DFT results

| formula | symmetry | method | remark | net moment per formula unit [μB] |
|---|---|---|---|---|
| Ca2TiFeO6 | P4/mmm | r2SCAN+rVV10 | another spin order may be lower | 2.74 |
| orthorhombic SrCa(CO3)2 | No. 26 | r2SCAN+rVV10 | - | 0.00 |
| monoclinic BiAuO2 | No. 11 | hybrid DFT (HSE06) | - | 0.00 |
| cubic HfRuGa3 | No. 221 | DFT (r2SCAN) | - | 0.00 |
| B1 UAs | - | hybrid DFT (HSE06) | another spin order may be lower | 2.65 |
| sulvanite-type Cu3TaS4 | - | hybrid DFT (HSE06) | - | 0.00 |
| CrRu | Pm-3m | BEEF-vdW | other calculations of this phase find no net moment | 1.97 |
| monoclinic AuP5O13 | No. 4 | r2SCAN+rVV10 | - | 0.00 |